DFT results

| Crystal | Space group | System | experiment | Theory | Remark | Result |
|---|---|---|---|---|---|---|
| Mg4(CN2)N2 | Pnma | (001) surface | - | r2SCAN meta-GGA | - | E_surf 1.09 J m⁻² |
| Ca2Cs3O6Pu | C2/m, #12 | - | - | r²SCAN+U | - | ΔE_hull 22 meV/atom; theoretical density 6.08 g cm⁻³ |
| Mn2P2Ra | I4/mmm, #139 | - | - | r2SCAN meta-GGA | - | V/N 22.2 A^3/atom |
| Ca5MnP4 | Cm, #8 | - | - | r2SCAN meta-GGA | - | theoretical direct band gap 1.58 eV |
| As3Cu2SrTa | Pnma, #62 | - | - | r²SCAN+rVV10 | - | magnetic moment 0.00 μB per atom |
| Ca3NiSi3 | C2/m, #12 | - | - | r2SCAN meta-GGA | - | theoretical band gap Eg 0.00 eV |
| B6CdH12N4O10 | Fdd2, #43 | - | - | r²SCAN+rVV10 | - | V/N 7.5 A^3/atom |
| AgF6Pu | P-31c, #163 | - | - | HSE06 hybrid DFT | - | theoretical band gap Eg 1.68 eV |
| Ag3CuO2 | R-3m | Hg substituting for Cu, 1 in 4 | - | HSE06 hybrid DFT | - | theoretical largest energy gap near the Fermi level 0.697 eV; theoretical energy gap between occupied and unoccupied states 0.000 eV |
| MgP2 | P43212, #96 | - | - | r2SCAN meta-GGA | - | me* 0.99 m_0 |
| pyroxene CaGe2NiO6 | - | - | - | r²SCAN+U | - | elastic tensor component C46 6.1 GPa |
| O2Si | C2221, #20 | - | - | r2SCAN meta-GGA | - | elastic tensor component C11 65.4 GPa; elastic tensor component C12 -7.2 GPa; elastic tensor component C13 -28.2 GPa; elastic tensor component C22 79.3 GPa; elastic tensor component C23 27.1 GPa; elastic tensor component C33 68.8 GPa |
| rhombohedral Bi2Se3 | R-3m | - | Debye temperature 182 K | vdW-DF3-opt2 | - | speed of sound for longitudinal waves 3.00 km s⁻¹; shear-wave speed 1.74 km s⁻¹; T_Debye 181 K |
| GaIn6Mg10 | P-31m, #162 | - | - | r2SCAN meta-GGA | - | real permittivity ε′ at 633 nm -28; ε2 at 633 nm 18 |
| MgPd2Sc4Zn | R-3m, #166 | - | - | r2SCAN meta-GGA | - | hyperbolic bandwidth 0.00 eV; absorptive part ε2 of the interband dielectric function averaged from 800 to 2500 nm 28 |
| Rh3ScZn2 | P-3m1, #164 | - | - | r2SCAN meta-GGA | - | ρ × λ (worst axis) 17.8 ×10⁻¹⁶ Ω m² |
| LaNiSn | Pnma, #62 | Al at infinite dilution | - | r2SCAN meta-GGA | it replaces Sn | solution energy E_sol at solute saturation 1.11 eV; ΔV -6.1 Å³ per solute atom |
| AlZr | P-3m1, #164 | - | AlZr (Cmcm): density 5.02 g/cm³ (X-ray density, Guinier X-ray diffraction) | r2SCAN meta-GGA | - | theoretical density 4.819 g cm⁻³; avg. NN distance rNN 2.876 Å; a 3.174 Å; length of lattice vector c 9.340 Å; mean Al-site bond distance (CN = 12) 3.025 Å |
| amorphous B0.522N0.478:H (8 at.% H, mass density 2.924 g cm⁻³) | - | - | - | r²SCAN+rVV10 | a learned potential made the glass; this method failed its lab check; its conductivities tend to be low | Allen–Feldman thermal conductivity κAF at 300 K 2.03 W m-1 K-1; heat diffusivity at 300 K 0.850 mm²/s |
| hexagonal GaS(0001)/orthorhombic Sr2Si(100) | - | - | - | r²SCAN+rVV10 with HSE06 band edges | - | VBO (GaS relative to Sr2Si) -1.85 eV; CBO (GaS relative to Sr2Si) -0.36 eV |
| Fe2CoAs2P4 | P-1 | - | - | r2SCAN meta-GGA | - | shear modulus μ 141 GPa; Young's modulus E 332 GPa |
| black P2Zn | - | Ge-for-P substitution, site 4e at 0.08 0.74 0.89 | - | DD-RSH-CAM | - | E_ZPL (hole capture, initial charge -1) 1.01 eV; Franck-Condon shift dFC for capture of a hole by a center of charge -1 0.18 eV; ⟨ħω⟩ (h⁺ capture, initial q = -1) 29 meV; lower bound to the Huang-Rhys S factor for hole capture at a centre in charge state -1 6.1; classical barrier height Eb for nonradiative h⁺ capture at q = -1 0.97 eV; emission maximum assuming radiative hole capture by a center of charge -1 0.83 eV |
| CuHfInS3 | Cmcm, #63 | temperature: 900, bands: hse06, carriers: electrons, doping: 19 | - | strained cells' stresses (r²SCAN) | - | P-wave modulus (AMSET input) 79 GPa |
| CuS3Sb | R-3, #148 | - | - | r²SCAN+rVV10 | - | electron effective mass in the ab plane 0.11 m_0; effective electron mass in the c direction 0.33 m_0 |